cubic perovskite CsGeBr3 / HSE / cell volume (Z = 1): 172.6 Å³
IrNiSi2 [Pmm2] / SevenNet-0 (machine-learned potential) / cell volume: 51.18 Å³ / number of formula units Z: 1
TaTi2Si3 [P2/m] / PET-OMAD-S (machine-learned potential) / cell volume: 88.13 Å³ / number of atoms in the cell: 6 / volume per atom: 14.69 Å³
TaP [Fdd2] / PET-OMat-S (machine-learned potential) / cell volume: 254.9 Å³ / number of atoms in the cell: 16
rock-salt ZrSe / r²SCAN / cell volume (8 atoms): 164.0 Å³
ZrHf2S6 [P-3m1] / rev-vdW-DF2 / cell volume: 200.3 Å³ / number of atoms in the cell: 9
Ni3S [Cmcm] / HSE / cell volume (16 atoms): 186.7 Å³
NiCu6Ge [P-6m2] / GGA-PBEsol / cell volume: 92.87 Å³ / number of formula units Z: 1 / volume per atom: 11.61 Å³
wurtz-stannite ZnCu2SiS4 / SevenNet-l3i5 (machine-learned potential) / cell volume: 293.4 Å³ / number of formula units Z: 2
TiNbAlC [P-3m1] / GGA-PBE / cell volume (8 atoms): 115.4 Å³
LaPdGa2Al4 [P4/mmm] / mBEEF / cell volume: 150.3 Å³ / number of formula units Z: 1
KNa3F4 [Cmmm] / r²SCAN / cell volume (16 atoms): 221.6 Å³
Ga2AsN [Cm] / MACE-MPA-0+D3(BJ) (machine-learned potential) / cell volume (Z = 6): 390.6 Å³ / volume per atom: 16.27 Å³
TiCo2Al [P4/mmm] / GGA-PBEsol / cell volume: 47.88 Å³ / number of formula units Z: 1
HfTaC2 [P4/mmm] / SevenNet-l3i5 (machine-learned potential) / cell volume (Z = 1): 47.38 Å³
CsRb2BiF6 [R3] / r²SCAN / cell volume (hexagonal axes): 700.0 Å³ / number of formula units Z: 3
In [Im-3m] / DFT-LDA / cell volume: 49.76 Å³ / number of atoms in the cell: 2
NaGdMg2(BF4)8 [C2/m] / r2SCAN+rVV10 / cell volume (Z = 2): 1015 Å³
GaIn2N3 [P3m1] / r²SCAN / cell volume: 170.1 Å³ / number of formula units Z: 2
HfZr3Pb8 [Cm] / GGA-PBEsol / cell volume (24 atoms): 590.2 Å³
Sb2TeSe [P3m1] / optB88-vdW / cell volume: 382.1 Å³ / number of atoms in the cell: 12
Sc2SbAsO6 [R3m] / r2SCAN-L / cell volume (hexagonal axes, Z = 3): 441.1 Å³
YLuSi2O7 [C2] / rSCAN / cell volume (22 atoms): 281.4 Å³
TlVF6 [R-3m] / r²SCAN / cell volume (hexagonal axes): 369.6 Å³ / number of formula units Z: 3